First-principles data

With r2SCAN + spin-orbit coupling, we obtain for CaHg2CdF8 (I-4m2, tetragonal) a magnitude of the valence-band spin splitting of 0.00 meV and an energy separation of the spin-split conduction bands of 0.00 meV.

With r2SCAN, we obtain for SrMnIrP2 (I-4m2, tetragonal) a closest Ir–P contact distance of 2.35 angstrom, a closest Mn–P contact distance of 2.35 angstrom and a closest Sr–P contact distance of 3.27 angstrom.

Calculations on amorphous Y47Al31Hf22 oxide with r2SCAN+rVV10 (remark: a learned potential made the glass; this method failed its lab check; its conductivities tend to be low) yield a k_AF (T = 300 K) of 0.863 W/(m K) and a thermal diffusivity coefficient at room temperature of 0.361 mm²/s.

With r2SCAN, we obtain for NbAsO4 (Pnna, orthorhombic) a V_zz(Nb) of 15.9 ×10²¹ V/m², an asymmetry parameter of the electric field gradient at Nb of 0.54, a Nb quadrupolar coupling magnitude of 123 MHz, a highest NQR transition frequency for Nb of 20.0 MHz, a V_zz(As) of -27.2 ×10²¹ V/m² and an asymmetry parameter of the electric field gradient at As of 0.80.

Calculations on LiZrPd2 (P63/mmc, hexagonal) with PBEsol (remark: without LO-TO splitting) yield a highest phonon wavenumber at q = 0 (without LO–TO splitting) of 457 1/cm.

Calculations on BaMoTeO5F2 (P21/c, monoclinic) with r2SCAN yield a K_0 of 40 GPa.

Calculations on CaSnCl6 (C2/m, monoclinic) with r2SCAN+rVV10 shifted to the HSE06 gap yield a static refractive index n(0) of 1.79, a high-frequency dielectric constant of 3.20, an index of refraction n for 589 nm light of 1.82, a birefringence Δn at long wavelengths of 0.017, a Δn(589 nm) of 0.016 and an Abbe number of 31.

Calculations on valence-band holes in hexagonal Na3P (P63/mmc, hexagonal) with r2SCAN + spin-orbit coupling (remark: The undoped crystal's own electrons and holes change the coefficient by 10 μV/K or more up to 10¹⁸ per cm³ at 900 K, and the second set's often at heavier doping and lower temperature too. Those values hang on the gap, and on giving electrons and holes the same relaxation time. r2SCAN usually makes a gap too narrow. HSE06 gives these bands a gap of 1.08 eV) yield an absolute Seebeck coefficient S(T = 900 K) at doping level N = 1e+18 cm⁻³ of 377 μV K⁻¹, an absolute Seebeck coefficient S(T = 900 K) at doping level N = 1e+19 cm⁻³ of 622 μV K⁻¹, an absolute Seebeck coefficient S(T = 900 K) at doping level N = 1e+20 cm⁻³ of 431 μV K⁻¹ and an absolute Seebeck coefficient S(T = 900 K) at doping level N = 1e+21 cm⁻³ of 236 μV K⁻¹.

With r2SCAN, we obtain for Mn4As3 (C2/m) a Mn 3d projected DOS at the Fermi level (states/eV per Mn atom) of 0.26, an As 4s projected DOS at the Fermi level (states/eV per As atom) of 0.014 and an As 4p projected DOS at the Fermi level (states/eV per As atom) of 0.21.

Calculations on Fd-3m ZnRh2O4(111) on P63/mmc WSe2(0001) with r2SCAN+rVV10 yield a work of interfacial separation of 1.05 J m-2, a shortest interfacial contact distance of 2.38 angstrom and an interface dipole potential step ΔV of -0.517 eV.

With PET-OMat-S (machine-learned potential), we obtain for Zr4Nb3 (I4/mmm, tetragonal) a minimum optical phonon frequency ω_min at the Γ point (imaginary modes negative) of 32.09 1/cm.

Calculations on Zr2TiAu (P4/mmm, tetragonal) with r2SCAN+SOC yield an electronic DOS in a window of about ±0.2 eV centered on the Fermi energy of 0.844 states/eV per atom and a mean Fermi velocity ⟨v_F⟩ of 2.521 10⁵ m/s.

With PBEsol, we obtain for Mg4CdSnS6 (P2/m, monoclinic) (remark: without LO-TO splitting) a highest phonon wavenumber at q = 0 (without LO–TO splitting) of 354 1/cm.

With r2SCAN, we obtain for Pd3PtGe4 (Pm, monoclinic) a DOS(E_F) of 0.26 per eV per atom.

With r2SCAN+rVV10, we obtain for C18H18N4O6 (P1, triclinic) a n(N 2p) per atom summed over filled states of 3.1 and a normalized first moment of the occupied N 2p projected density of states about the VBM of -5.90 eV.

Calculations on Mn3Pd4Ag (Pmmm, orthorhombic) with r2SCAN yield a V_zz(Ag) of -2.97 ×10²¹ V/m² and an asymmetry parameter of the electric field gradient at Ag of 0.91.

With PBEsol, we obtain for KRhSe2 (R-3m, rhombohedral) a directionally averaged hole effective mass (harmonic mean) of 1.133 m₀, a Voigt–Reuss–Hill shear modulus of 30.97 GPa, an E_VRH of 78.92 GPa, a C11 of 129.7 GPa and a C12 of 40.14 GPa.

With r2SCAN, we obtain for Co6Ni8Pt (R-3, rhombohedral) a cell volume per atom of 11 Å3/atom.

With r2SCAN with HSE06 band edges, we obtain for Si on Ga's site in Ga4SiO8 (C2/m) (site 4i at 0.46 0 0.28, in the growth that favours it most) a ΔH_f (E_F = E_VBM + E_g/2) of -0.79 eV.

With r2SCAN, we obtain for HoCuIn (P-62m, hexagonal) a mean vibrational wavenumber of the Ho sublattice of 95 1/cm, a mean vibrational wavenumber of the Cu sublattice of 135 1/cm and a mean vibrational wavenumber of the In sublattice of 116 1/cm.

Calculations on TaPd6Te (P4/mmm) with r2SCAN yield an unscreened plasma frequency of 3.86 eV, a root mean square (RMS) electron velocity on the Fermi surface of 4.46 ×10⁵ m/s, an electrical resistivity times electron MFP of 16.3 ×10⁻¹⁶ Ω m², a lowest plasma frequency ω_p of 3.67 eV, a maximum plasma energy ħω_p of 3.95 eV and a resistivity–mean free path product along the best axis of 16.2 ×10⁻¹⁶ Ω m².

Calculations on a substitutional Ga impurity at the Ge site in V6AlGe (Pm-3, cubic) (1-in-4 replacement) with MACE-MPA-0 (machine-learned potential) yield a substitution energy E_sub of 0.5 eV.

Calculations on the (331) surface of TiAl7 (Fm-3m) with r2SCAN yield a surface energy per unit area of 1.1 J m-2.

With HSE06, we obtain for SrAg2SnSi (I4mm, tetragonal) a formation enthalpy of -0.3 eV atom⁻¹.

Calculations on InHf2TaO8 (I-42m, tetragonal) (start: r²SCAN) with G0W0 from r2SCAN yield a lowest direct E_g^QP (G0W0 from r2SCAN) of 4.99 eV and a difference between the direct and fundamental band gaps (G0W0 from r2SCAN) of 0.06 eV.

Calculations on TmRhB4 (Pbam, orthorhombic) with r2SCAN yield a single-crystal elastic constant C11 of 488 GPa, a single-crystal elastic constant C12 of 117 GPa, a single-crystal elastic constant C13 of 109 GPa, a single-crystal elastic constant C22 of 485 GPa, a single-crystal elastic constant C23 of 113 GPa and a single-crystal elastic constant C33 of 409 GPa.

Calculations on Mg2Ga (P-62c, hexagonal) with r2SCAN yield a mean Bader basin volume V_Bader of Mg of 7.7 Å^3 and a mean Bader basin volume V_Bader of Ga of 43.6 Å^3.

Calculations on Sc2Ga2Te (R-3m) with PBEsol + spin-orbit coupling yield a resistivity ρ at 300 K of 24 μΩ cm.

Calculations on Ni3FeSe4 (P-43m, cubic) with r2SCAN+U and HSE06 (remark: signs depend on the cell's orientation) yield a d31 of -1.8 pC/N, a d32 of -0.4 pC/N, a d33 of 0.9 pC/N, a d34 of 0.4 pC/N, a d35 of -0.9 pC/N and a d36 of 9.2 pC/N.

With r2SCAN, we obtain for La3Cu4Zn2 (C2/m, monoclinic) an unscreened free-carrier plasma energy ħω_p of 4.45 eV, a minimum Drude plasma frequency over polarization directions of 3.71 eV, a lowest plasmon energy ħω_pl of 11.87 eV, a plasmonic figure of merit −ε′/ε″ at 633 nm of 1.7, a fraction of incident sunlight absorbed by an opaque specimen of 29 % and a visible transmittance T_vis at a film thickness of 10 nm of 45 %.

With r2SCAN, we obtain for Pt6GaSi (I-42m, tetragonal) a mean Bader basin volume V_Bader of Pt of 16.8 Å^3, a mean Bader basin volume V_Bader of Ga of 9.9 Å^3 and a mean Bader basin volume V_Bader of Si of 8.1 Å^3.

Calculations on Li2PaWO6 (P-1) with r2SCAN (remark: may be too low, without LO-TO splitting) yield a phonon cutoff frequency of 760 1/cm.